Simulation summary

compound	symmetry	functional	states at the Fermi level [per eV per atom]
CaHfAu2	P4/mmm	DFT (r2SCAN)	0.58